Computed values

DFT (r2SCAN) gives CsCl-type ruthenium monoaluminide (remark: without LO-TO splitting) a highest zone-center phonon of 323 cm⁻¹.